Calculations on Y2Co2Si2C [C2/m] with DFT-r2SCAN yield a plasma frequency of 2.92 eV, a rms Fermi velocity of 3.11 ×10⁵ m/s, a resistivity times mean free path of 18.9 ×10⁻¹⁶ Ω m², a lowest plasma frequency of 2.19 eV, a highest plasma frequency of 3.24 eV and a resistivity times mean free path along best axis of 15.5 ×10⁻¹⁶ Ω m².
With DFT-r2SCAN, we obtain for Co7Ir [Fm-3m] a largest atomic moment of 2.02 μB, a magnetisation of 1.80 T, a size of the spin polarisation at Fermi level of 50 % and a lead of parallel spins over the best other order of 138 meV per magnetic atom.
With DFT-HSE06, we obtain for GaSnBi$_2$ [Fm$\bar{3}$m] a volume of 27.5 Å³ per atom.
With DFT-r2SCAN, we obtain for LiMgHgF$_6$ [C2/c] a Neel temperature of 35 K, a mean field temperature of 47 K, a Curie Weiss temperature of -2.2 K, a magnon bandwidth of 36 meV, a fastest magnon speed of 13 km/s and a slowest magnon speed of 8.6 km/s.
Calculations on Mg$_2$ZnO$_3$ [P$\bar{3}$m1] with DFT-r2SCAN yield a shear modulus of 104 GPa, a Young's modulus of 261 GPa, a Poisson ratio of 0.25, a density of 4.75 g/cm³, a hydrostatic bulk modulus of 175 GPa and a universal anisotropy index of 0.46.
Calculations on the (001) CoAsS surface [Pca2$_1$] (terminated by As over Co, from the bulk band edges) with DFT-HSE06 yield a surface electron affinity of 4.62 eV.
Calculations on K$_2$TlPaTe$_4$ [P2/m] with r2SCAN+rVV10 yield a distance to the next valence band of 0.49 eV.
Calculations on a small electron polaron in Na$_2$CaP$_2$S$_6$·8H$_2$O [C2/c] with r2SCAN+rVV10 yield a trapping energy of 0.67 eV, a level below conduction band of 2.19 eV and a distortion energy of 1.52 eV.